DFT results

rhombohedral Br1 P1 Sb1 Tl1 [R3m, no. 160]
functional: PET-OMat-S (machine-learned potential)
cell volume (hexagonal axes): 358.8 Å³
number of atoms in the cell: 12